| Crystal | Space group | Method | Result |
|---|---|---|---|
| CeMgSn2 | I-42m | r²SCAN | energy above hull (E$_{hull}$) 8 meV atom⁻¹; cohesive energy per atom 3.62 eV/atom; electronic density of states at the Fermi level N(E$_{F}$) 0.23 per eV per atom; unenhanced Sommerfeld coefficient γ 2.20 mJ/(mol K²); calculated density 6.25 g/cm3; E$_{form}$ (SOC) -0.555 eV/atom |
| TaV$_{6}$Al | Amm2 | r²SCAN | energy above hull (E$_{hull}$) 109 meV atom⁻¹; cohesive energy per atom 5.03 eV/atom; electronic density of states at the Fermi level N(E$_{F}$) 1.05 per eV per atom; unenhanced Sommerfeld coefficient γ 19.76 mJ/(mol K²); calculated density 7.51 g/cm3; E$_{form}$ (SOC) -0.083 eV/atom |
| Ti2ZnIn | I4/mmm | r²SCAN | energy above hull (E$_{hull}$) 0.0 meV atom⁻¹; cohesive energy per atom 3.59 eV/atom; electronic density of states at the Fermi level N(E$_{F}$) 0.27 per eV per atom; unenhanced Sommerfeld coefficient γ 2.52 mJ/(mol K²); calculated density 6.61 g/cm3 |
| CaYAu5Ga2 | P4/mmm | r²SCAN | energy above hull (E$_{hull}$) 94 meV atom⁻¹; cohesive energy per atom 3.81 eV/atom; electronic density of states at the Fermi level N(E$_{F}$) 0.39 per eV per atom; unenhanced Sommerfeld coefficient γ 8.37 mJ/(mol K²); calculated density 11.72 g/cm3; E$_{form}$ (SOC) -0.594 eV/atom |
| Y$_{2}$MoMnSi$_{2}$C | Cm | r²SCAN | energy above hull (E$_{hull}$) 21 meV atom⁻¹; cohesive energy per atom 5.50 eV/atom; electronic density of states at the Fermi level N(E$_{F}$) 0.43 per eV per atom; unenhanced Sommerfeld coefficient γ 7.07 mJ/(mol K²); calculated density 5.55 g/cm3 |
| Ag$_{2}$Zn$_{9}$Al | P4/mmm | r²SCAN | energy above hull (E$_{hull}$) 53 meV atom⁻¹; cohesive energy per atom 1.86 eV/atom; electronic density of states at the Fermi level N(E$_{F}$) 0.27 per eV per atom; unenhanced Sommerfeld coefficient γ 7.6 mJ/(mol K²); calculated density 7.75 g/cm3 |
| Fe$_{2}$Co$_{3}$Ga | P$\bar{3}$m1 | r²SCAN | energy above hull (E$_{hull}$) 0.0 meV atom⁻¹; cohesive energy per atom 4.64 eV/atom; electronic density of states at the Fermi level N(E$_{F}$) 0.19 per eV per atom; unenhanced Sommerfeld coefficient γ 2.76 mJ/(mol K²); calculated density 8.68 g/cm3 |
| Pd$_{4}$AgZn$_{15}$ | P4/mmm | r²SCAN | energy above hull (E$_{hull}$) 29 meV atom⁻¹; cohesive energy per atom 2.35 eV/atom; electronic density of states at the Fermi level N(E$_{F}$) 0.24 per eV per atom; unenhanced Sommerfeld coefficient γ 11.2 mJ/(mol K²); calculated density 8.96 g/cm3 |